{"compound": "CsB7O10(OH)2", "space_group": "C2/c, monoclinic", "method": "r²SCAN", "electron effective mass [m_0]": 0.57}